Calculated properties

- Sc₃RuGa₃Si₂ in #189: r²SCAN absorption of a small sphere in water (400 to 700 nm) 9.2 μm²/μm³, absorption of a small sphere in water (700 to 1350 nm) 4.0 μm²/μm³
- Y₂AgIn in #123: r²SCAN absorption of a small sphere in water (400 to 700 nm) 18 μm²/μm³, absorption of a small sphere in water (700 to 1350 nm) 5.2 μm²/μm³
- Mn₃Co₄As in #139: r²SCAN absorption of a small sphere in water (400 to 700 nm) 7.3 μm²/μm³, absorption of a small sphere in water (700 to 1350 nm) 6.9 μm²/μm³
- Ba₂NiPt₃Sb₄ in #115: r²SCAN absorption of a small sphere in water (400 to 700 nm) 22 μm²/μm³, absorption of a small sphere in water (700 to 1350 nm) 8.5 μm²/μm³